Calculated properties

crystal & space group & system & functional & E_f [eV per atom] & experimental value \\
\hline
AgGaSiSe4 & I-4 & - & DFT-r2SCAN & -0.53 & - \\
TiVH4 & P4/mmm & no spin & DFT-r2SCAN & -0.39 & - \\
YOsBeH6 & F-43m & - & DFT-PBEsol & -0.20 & - \\
Rb2Pb2O3 & R32 & - & DFT-HSE06 & -1.18 & - \\
CsFeS2 & I-4m2 & - & DFT-PBE & -0.72 & - \\
ScMnNiSb2 & I212121 & - & DFT-r2SCAN & -0.57 & - \\
PbMoO4 & P4/nbm & - & r²SCAN+rVV10 & -1.96 & PbMoO4 (wulfenite, I41/a): formation enthalpy -1051.9 kJ/mol (298.15 K) \\
KAgZnS2 & I-4m2 & - & DFT-r2SCAN & -0.78 & - \\
NbSCl & F-43m & - & vdW-DF-cx & -1.32 & - \\
InSnSeCl & Pmn21 & - & rev-vdW-DF2 & -0.72 & - \\
AcAl3S6 & R3 & - & DFT-r2SCAN & -1.57 & - \\
RuAsP & P2/m & - & DFT-r2SCAN & -0.53 & - \\
ScCrO4 & I41/a & - & DFT-r2SCAN & -2.69 & - \\
MgSnO3 & Pnma & - & DFT-r2SCAN & -2.24 & - \\
MnFeO3 & P1 & - & DFT-r2SCAN & -1.85 & - \\
Ba5Tl2Bi & I4/mcm & - & r²SCAN+rVV10 & -0.68 & - \\